{"formula": "CaLaNi2", "sg": "Amm2", "xc": "r2SCAN", "Vzz(Ca) [×10²¹ V/m²]": -0.64, "asymmetry parameter of the electric field gradient at Ca": 0.71, "unsigned quadrupole coupling constant (QCC) of Ca [MHz]": 0.635, "highest ν_NQR(Ca) [MHz]": 0.129, "Vzz(La) [×10²¹ V/m²]": -4.14, "asymmetry parameter of the electric field gradient at La": 0.44}
{"formula": "cubic Co4AlSe8", "sg": "F-43m", "xc": "r2SCAN", "Vzz(Co) [×10²¹ V/m²]": -1.70, "asymmetry parameter of the electric field gradient at Co": 0.00, "unsigned quadrupole coupling constant (QCC) of Co [MHz]": 17.3, "highest ν_NQR(Co) [MHz]": 3.70, "Vzz(Al) [×10²¹ V/m²]": 0.00}
{"formula": "hexagonal Y2Co2Te", "sg": "P63/mmc", "xc": "r2SCAN", "Vzz(Y) [×10²¹ V/m²]": -4.47, "asymmetry parameter of the electric field gradient at Y": 0.00, "Vzz(Co) [×10²¹ V/m²]": 2.11, "asymmetry parameter of the electric field gradient at Co": 0.00, "unsigned quadrupole coupling constant (QCC) of Co [MHz]": 21.4, "highest ν_NQR(Co) [MHz]": 4.58}
{"formula": "tetragonal ordered Hf0.2Zr0.8Co", "sg": "P4/mmm", "xc": "r2SCAN", "Vzz(Hf) [×10²¹ V/m²]": 1.60, "asymmetry parameter of the electric field gradient at Hf": 0.00, "unsigned quadrupole coupling constant (QCC) of Hf [MHz]": 130, "highest ν_NQR(Hf) [MHz]": 27.9}
{"formula": "hexagonal YCo3Ga2", "sg": "P6/mmm", "xc": "r2SCAN", "Vzz(Ga) [×10²¹ V/m²]": -9.73, "asymmetry parameter of the electric field gradient at Ga": 0.81, "unsigned quadrupole coupling constant (QCC) of Ga [MHz]": 40.2, "highest ν_NQR(Ga) [MHz]": 22.2}
{"formula": "orthorhombic LiLa4AuO8", "sg": "Cmmm", "xc": "r2SCAN", "Vzz(Li) [×10²¹ V/m²]": 0.34, "asymmetry parameter of the electric field gradient at Li": 0.00, "unsigned quadrupole coupling constant (QCC) of Li [MHz]": 0.325, "highest ν_NQR(Li) [MHz]": 0.163}
{"formula": "MgCuZn4", "sg": "Pmma", "xc": "r2SCAN", "Vzz(Mg) [×10²¹ V/m²]": 0.55, "asymmetry parameter of the electric field gradient at Mg": 0.81, "unsigned quadrupole coupling constant (QCC) of Mg [MHz]": 2.64, "highest ν_NQR(Mg) [MHz]": 0.721, "Vzz(Cu) [×10²¹ V/m²]": -1.34, "asymmetry parameter of the electric field gradient at Cu": 0.56}
{"formula": "beta-Si3N4", "sg": "P63/m", "xc": "r2SCAN", "Vzz(Si) [×10²¹ V/m²]": 0.95, "asymmetry parameter of the electric field gradient at Si": 0.44}
{"formula": "monoclinic K2TiS3", "sg": "C2/c", "xc": "r2SCAN+rVV10", "Vzz(K) [×10²¹ V/m²]": 1.66, "asymmetry parameter of the electric field gradient at K": 0.73, "unsigned quadrupole coupling constant (QCC) of K [MHz]": 2.42, "highest ν_NQR(K) [MHz]": 1.31, "Vzz(Ti) [×10²¹ V/m²]": -1.21, "asymmetry parameter of the electric field gradient at Ti": 0.14}
{"formula": "trigonal Mg6PdPt2", "sg": "P-3m1", "xc": "r2SCAN", "Vzz(Pd) [×10²¹ V/m²]": 1.74, "asymmetry parameter of the electric field gradient at Pd": 0.00, "unsigned quadrupole coupling constant (QCC) of Pd [MHz]": 27.8, "highest ν_NQR(Pd) [MHz]": 8.35}
{"formula": "triclinic Mn2Ti3V(PO4)6", "sg": "P1", "xc": "r2SCAN+U", "Vzz(V) [×10²¹ V/m²]": 7.05, "asymmetry parameter of the electric field gradient at V": 0.95, "unsigned quadrupole coupling constant (QCC) of V [MHz]": 8.86, "highest ν_NQR(V) [MHz]": 1.72}
{"formula": "orthorhombic LaScSe3", "sg": "Pnma", "xc": "r2SCAN+rVV10", "Vzz(La) [×10²¹ V/m²]": -3.57, "asymmetry parameter of the electric field gradient at La": 0.69, "unsigned quadrupole coupling constant (QCC) of La [MHz]": 17.8, "highest ν_NQR(La) [MHz]": 3.62, "Vzz(Sc) [×10²¹ V/m²]": -1.76, "asymmetry parameter of the electric field gradient at Sc": 0.74}
{"formula": "RbTl3Cr2Cl9", "sg": "P-3m1", "xc": "r2SCAN+U+rVV10", "Vzz(Rb) [×10²¹ V/m²]": -5.42, "asymmetry parameter of the electric field gradient at Rb": 0.11, "unsigned quadrupole coupling constant (QCC) of Rb [MHz]": 17.5, "highest ν_NQR(Rb) [MHz]": 8.76, "Vzz(Cr) [×10²¹ V/m²]": -5.52, "asymmetry parameter of the electric field gradient at Cr": 0.03}
{"formula": "hexagonal Ti4GaSiN2", "sg": "P-6m2", "xc": "r2SCAN", "Vzz(N) [×10²¹ V/m²]": 0.16, "asymmetry parameter of the electric field gradient at N": 0.00, "unsigned quadrupole coupling constant (QCC) of N [MHz]": 0.081, "highest ν_NQR(N) [MHz]": 0.061}
{"formula": "monoclinic MgGeS3", "sg": "C2/m", "xc": "r2SCAN+rVV10", "Vzz(Mg) [×10²¹ V/m²]": 1.85, "asymmetry parameter of the electric field gradient at Mg": 0.06, "unsigned quadrupole coupling constant (QCC) of Mg [MHz]": 8.88, "highest ν_NQR(Mg) [MHz]": 2.66, "Vzz(Ge) [×10²¹ V/m²]": -4.18, "asymmetry parameter of the electric field gradient at Ge": 0.84}
{"formula": "tetragonal AgGe4Te5", "sg": "I4/mmm", "xc": "r2SCAN+rVV10", "Vzz(Ag) [×10²¹ V/m²]": 1.42, "asymmetry parameter of the electric field gradient at Ag": 0.00}